Calculated properties

orthorhombic Y₂NiAu (space group Amm2); r²SCAN; ρλ along the worst axis 25.0 ×10⁻¹⁶ Ω m²